Ti3GeC2 in P63/mmc by r²SCAN with the coupling to phonons -> linear specific heat coefficient at the r2SCAN level 5.74 mJ/(mol K²) [experimental value: Sommerfeld coefficient 6.42 mJ/(mol K²) (MAX phase, low-temperature heat capacity)]